According to r2SCAN, Ag4In2Ga (P3m1) has an ωp of 7.21 eV, a root-mean-square Fermi velocity of 11.1 ×10⁵ m/s, an electrical resistivity times electron MFP of 11.1 ×10⁻¹⁶ Ω m², a lowest free-carrier plasma energy of 6.98 eV, a ħω_p (max) of 7.32 eV and a resistivity × MFP along the best axis of 10.3 ×10⁻¹⁶ Ω m². At the r2SCAN level, Y2Ga2Al (Immm) shows an ωp of 4.38 eV, a root-mean-square Fermi velocity of 5.14 ×10⁵ m/s, an electrical resistivity times electron MFP of 14.6 ×10⁻¹⁶ Ω m², a lowest free-carrier plasma energy of 2.83 eV, a ħω_p (max) of 5.10 eV and a resistivity × MFP along the best axis of 11.1 ×10⁻¹⁶ Ω m². At the r2SCAN level, Sn4Ag4La3 (Immm) shows an ωp of 2.73 eV, a root-mean-square Fermi velocity of 5.50 ×10⁵ m/s, an electrical resistivity times electron MFP of 38.2 ×10⁻¹⁶ Ω m², a lowest free-carrier plasma energy of 2.13 eV, a ħω_p (max) of 3.38 eV and a resistivity × MFP along the best axis of 26.4 ×10⁻¹⁶ Ω m². At the r2SCAN level, In2AuNb (P4/mmm) shows an ωp of 4.24 eV, a root-mean-square Fermi velocity of 7.34 ×10⁵ m/s, an electrical resistivity times electron MFP of 22.2 ×10⁻¹⁶ Ω m², a lowest free-carrier plasma energy of 4.22 eV, a ħω_p (max) of 4.25 eV and a resistivity × MFP along the best axis of 21.6 ×10⁻¹⁶ Ω m². At the r2SCAN+rVV10 level, HgPuS2O8 (C2/m) shows an ωp of 0.53 eV, a root-mean-square Fermi velocity of 1.24 ×10⁵ m/s, an electrical resistivity times electron MFP of 237 ×10⁻¹⁶ Ω m², a lowest free-carrier plasma energy of 0.19 eV, a ħω_p (max) of 0.85 eV and a resistivity × MFP along the best axis of 96.0 ×10⁻¹⁶ Ω m². According to r2SCAN, ZnAu3Ti (C2/m) has an ωp of 3.60 eV, a root-mean-square Fermi velocity of 4.56 ×10⁵ m/s, an electrical resistivity times electron MFP of 19.1 ×10⁻¹⁶ Ω m², a lowest free-carrier plasma energy of 2.89 eV, a ħω_p (max) of 3.93 eV and a resistivity × MFP along the best axis of 16.6 ×10⁻¹⁶ Ω m². At the r2SCAN level, Al6Ni6La (Immm) shows an ωp of 3.50 eV, a root-mean-square Fermi velocity of 3.42 ×10⁵ m/s, an electrical resistivity times electron MFP of 15.0 ×10⁻¹⁶ Ω m², a lowest free-carrier plasma energy of 2.68 eV, a ħω_p (max) of 4.72 eV and a resistivity × MFP along the best axis of 9.49 ×10⁻¹⁶ Ω m². At the r2SCAN level, Mg6LaBa (Amm2) shows an ωp of 2.54 eV, a root-mean-square Fermi velocity of 2.62 ×10⁵ m/s, an electrical resistivity times electron MFP of 22.3 ×10⁻¹⁶ Ω m², a lowest free-carrier plasma energy of 2.16 eV, a ħω_p (max) of 2.81 eV and a resistivity × MFP along the best axis of 19.4 ×10⁻¹⁶ Ω m². At the r2SCAN level, ordered YMg1.5Zn1.5 (R3m) shows an ωp of 4.61 eV, a root-mean-square Fermi velocity of 6.95 ×10⁵ m/s, an electrical resistivity times electron MFP of 16.5 ×10⁻¹⁶ Ω m², a lowest free-carrier plasma energy of 4.51 eV, a ħω_p (max) of 4.66 eV and a resistivity × MFP along the best axis of 16.3 ×10⁻¹⁶ Ω m². According to r2SCAN, ZnAgBa3 (C2/m) has an ωp of 1.63 eV, a root-mean-square Fermi velocity of 2.26 ×10⁵ m/s, an electrical resistivity times electron MFP of 46.8 ×10⁻¹⁶ Ω m², a lowest free-carrier plasma energy of 1.12 eV, a ħω_p (max) of 2.05 eV and a resistivity × MFP along the best axis of 32.5 ×10⁻¹⁶ Ω m². According to r2SCAN, Ca4AgAl (P4/mmm) has an ωp of 4.22 eV, a root-mean-square Fermi velocity of 5.10 ×10⁵ m/s, an electrical resistivity times electron MFP of 16.0 ×10⁻¹⁶ Ω m², a lowest free-carrier plasma energy of 4.14 eV, a ħω_p (max) of 4.38 eV and a resistivity × MFP along the best axis of 15.5 ×10⁻¹⁶ Ω m². At the r2SCAN level, Pt3BaGe2 (C2/m) shows an ωp of 2.65 eV, a root-mean-square Fermi velocity of 3.54 ×10⁵ m/s, an electrical resistivity times electron MFP of 27.5 ×10⁻¹⁶ Ω m², a lowest free-carrier plasma energy of 2.03 eV, a ħω_p (max) of 3.19 eV and a resistivity × MFP along the best axis of 19.5 ×10⁻¹⁶ Ω m². According to r2SCAN, Mg7Y (Fm-3m) has an ωp of 5.52 eV, a root-mean-square Fermi velocity of 7.39 ×10⁵ m/s, an electrical resistivity times electron MFP of 13.1 ×10⁻¹⁶ Ω m² and a current spin polarization of -36 %. At the r2SCAN level, Al3Pd3Mg (R-3m) shows an ωp of 7.22 eV, a root-mean-square Fermi velocity of 9.10 ×10⁵ m/s, an electrical resistivity times electron MFP of 9.00 ×10⁻¹⁶ Ω m², a lowest free-carrier plasma energy of 7.22 eV, a ħω_p (max) of 7.23 eV and a resistivity × MFP along the best axis of 8.73 ×10⁻¹⁶ Ω m². According to r2SCAN+rVV10, Hg2Ga2Br7 (Cm) has an ωp of 1.28 eV, a root-mean-square Fermi velocity of 2.54 ×10⁵ m/s, an electrical resistivity times electron MFP of 81.3 ×10⁻¹⁶ Ω m², a lowest free-carrier plasma energy of 0.61 eV, a ħω_p (max) of 1.84 eV and a resistivity × MFP along the best axis of 43.5 ×10⁻¹⁶ Ω m².